Computed values

| formula | theory | volume of the conventional unit cell [Å³] | number of formula units Z | volume per atom [Å³] |
|---|---|---|---|---|
| NiAs-type TiS | DFT-r2SCAN | 59.64 | 2 | 14.91 |